DFT results

C6H7ClCoN2O3 (P2_1/c)
functional: r2SCAN+rVV10
unsigned quadrupole coupling constant (QCC) of Cl: 14.9 MHz
maximum chlorine nuclear quadrupole resonance (NQR) frequency: 7.45 MHz

Li2TlNp3Se6 (C2/m)
functional: r2SCAN+rVV10
energy above the convex hull: 55 meV atom⁻¹
cohesive energy of the solid: 4.59 eV atom⁻¹
theoretical density: 7.19 g/cm^3
E_form (SOC): -1.466 eV atom⁻¹

zinc-blende GaAs (F-43m), S_{As}–Va_{Ga}
functional: HSE06
remark: v_Ga can rearrange into a lower defect
binding energy of the complex ((S_{As}–Va_{Ga})^{0} from S_{As}^{1+} + Va_{Ga}^{1-}, positive if bound): 1.00 eV
binding energy of the complex ((S_{As}–Va_{Ga})^{1-} from S_{As}^{1+} + Va_{Ga}^{2-}, positive if bound): 1.19 eV
binding energy of the complex ((S_{As}–Va_{Ga})^{2-} from S_{As}^{1+} + Va_{Ga}^{3-}, positive if bound): 1.42 eV

Sr8V6O19 (C2)
functional: r2SCAN+U
number of electrons in occupied 3d states per V atom: 3.1
barycentre of the filled part of the V 3d band referenced to the valence band edge Ev: -4.07 eV
number of electrons in occupied 2p states per O atom: 5.1
barycentre of the filled part of the O 2p band referenced to the valence band edge Ev: -4.43 eV

Ba6H8S (R-3)
functional: HSE06
theoretical VBM–CBM gap: 0.0 eV

NiCuS2 (P-4m2)
functional: HSE06
mean density of states in a window of roughly ±0.4 eV centred on EF: 0.665 states/eV per atom

InRh2Y2 (Immm)
functional: HISS
atomic volume: 21 Å^3/atom

2H-SnS2 (P-3m1)
functional: revPBE
remark: it relaxed far from the starting structure
lattice parameter a: 3.729 Å
cell length c: 8.588 Å
lab value: a = 3.64, c = 5.87 Å (trigonal)